DFT-r2SCAN gives Hf1 O4 Zr1 (#14) a frequency of the strongest IR mode of 267 cm-1, an intensity of the strongest IR band of 2606 km/mol, a sum of IR intensities of 8410 km/mol and a highest polar longitudinal optical phonon frequency of 738 cm-1.

PBEsol+U gives Mg1 O3 V1 (#63) a frequency of the strongest IR mode of 524 cm-1, an intensity of the strongest IR band of 1183 km/mol, a sum of IR intensities of 3364 km/mol and a highest polar longitudinal optical phonon frequency of 1062 cm-1.